DFT results

## Al4PdSi [I4_1/amd], point defect v_Si^0, supercell size: 48 atoms
DFT (PBEsol) results
density of states within about 0.4 eV of the Fermi energy: 0.298 states/eV per atom

## SnInAg2Se4 [Pmn2_1]
r2SCAN+rVV10 results
average volume per atom: 28.1 A^3/atom

## tetragonal WO3 (001) with an orthorhombic Ta3N5 (110) overlayer
r2SCAN+rVV10 results
separation work: 0.69 J/m2
minimum distance across the interface d_min: 2.12 angstrom
interface dipole Δ: -0.59 eV

## LaGaOSe2 [Pca21], (100) surface, ending in half a plane of O over Ga, from the bulk band edges
HSE06 hybrid DFT results
surface electron affinity (EA): 3.61 eV

## ThSbTe [P4/nmm]
r2SCAN+rVV10 results
400–700 nm absorption cross section per volume of a sphere in water in the small-particle limit: 9.1 μm²/μm³
700–1350 nm absorption cross section per volume of a sphere in water in the small-particle limit: 11 μm²/μm³

## Ga2Ni2Si [P-3m1]
r2SCAN meta-GGA results
calculated bandgap: 0.00 eV

## K2TbTmS4 [P2/m]
r2SCAN+rVV10 results
remark: 4f levels left out
E_above_hull: 2 meV/atom
density: 4.41 g/cm^3

## monoclinic Cu2SiS3
r2SCAN meta-GGA results
Si–S nearest-neighbor distance: 2.10 angstrom
Cu–S nearest-neighbor distance: 2.26 angstrom